First-principles data

r2SCAN+U gives NaMoH2F8 (Cccm) a net magnetic moment of 0.00 μB/formula unit.

r2SCAN+U gives KFeO2 (Pna21) a net magnetic moment of 0.00 μB/formula unit.

r²SCAN gives Sc5Rh2In4 (Pbam) a net magnetic moment of 0.00 μB/formula unit.

r²SCAN gives GdHS (P-6m2) a net magnetic moment of 0.00 μB/formula unit.

r2SCAN+rVV10 predicts that La2GeI2 (P-3m1) has a net magnetic moment of 0.00 μB/formula unit.

rev-vdW-DF2 predicts that MnSSe (P2/m) (remark: another spin order may be lower) has a net magnetic moment of 2.71 μB/formula unit.

PBEsol+SOC predicts that Ti3RhMnCo (I4/mmm) (remark: another spin order may be lower) has a net magnetic moment of 0.66 μB/formula unit.

GGA-PBEsol gives Ti2Rh2SnSb (I-42d) a net magnetic moment of 0.00 μB/formula unit.

GGA-PBE predicts that NaCaBi (P63/mmc) has a net magnetic moment of 0.00 μB/formula unit.

GGA-PBE predicts that Ho3NiPt2Sn3 (P-62m) (remark: 4f moments left out) has a net magnetic moment of 0.00 μB/formula unit.

r²SCAN gives Pd3In2Bi4 (P4/mmm) a net magnetic moment of 0.00 μB/formula unit.

WC predicts that URhAl (P-62m) (remark: other calculations of this phase find no net moment) has a net magnetic moment of 1.78 μB/formula unit.

r²SCAN predicts that Ti5ZnSb2 (I4/mcm) has a net magnetic moment of 0.00 μB/formula unit.

r²SCAN gives AlVBO4 (Pnma) a net magnetic moment of 0.00 μB/formula unit.

r²SCAN predicts that Na8PdBi7Sb2 (Pm) has a net magnetic moment of 0.00 μB/formula unit.

r2SCAN+U+rVV10 predicts that Zn2VO(PO4)2 (I4cm) has a net magnetic moment of 0.00 μB/formula unit.